Computed values

Within PBE, Sn2LaCsO6 (I-42m, No. 121) is found to have a volume of the conventional unit cell of 296.3 Å³ and a number of formula units Z of 2.

Within PBEsol, ScInGa2O6 (P-3m1) is found to have a unit cell volume of 112.5 Å³, a number of formula units Z of 1 and a volume per atom of 11.25 Å³.

orthorhombic barium disilicide was studied in PET-OMat-S+D3(BJ) (machine-learned potential), where its cell volume V equals 677.2 Å³ and its number of atoms in the cell equals 24.

Al2Cu (C2/m) was studied in PET-MAD-S 1.6 (machine-learned potential), where its cell volume equals 170.4 Å³, its number of formula units Z equals 4 and its volume per atom equals 14.20 Å³.

Within r2SCAN+D4, Si2S (Cmcm, No. 63) is found to have a unit cell volume of 255.4 Å³ and a number of atoms in the cell of 12.

selenium (C2/m, No. 12) was studied in HSE06+D3(BJ), where its cell volume V equals 99.62 Å³ and its number of atoms in the cell equals 4.

chalcopyrite ZnSiAs2 (I-42d) was studied in PET-MAD-S 1.6 (machine-learned potential), where its unit-cell volume (16 atoms) equals 344.2 Å³ and its volume per atom equals 21.51 Å³.

Bi2S2ICl (P3m1) was studied in rev-vdW-DF2, where its unit cell volume (12 atoms) equals 363.5 Å³.

Within PET-OMAD-S (machine-learned potential), TiIn3N4 (Pm) is found to have a cell volume V (8 atoms) of 118.0 Å³ and a volume per atom of 14.75 Å³.

Within r2SCAN+rVV10, CdBiCsTe3 (Cmcm, No. 63) is found to have a cell volume V (24 atoms) of 902.4 Å³ and a volume per atom of 37.60 Å³.

Th2Cr2C3 (C2/m) was studied in PBEsol, where its unit cell volume equals 197.4 Å³ and its number of formula units Z equals 2.

Within PBE, ReV3Zr9Si (P6_3/mmc, No. 194) is found to have a volume of the conventional unit cell of 560.6 Å³ and a number of formula units Z of 2.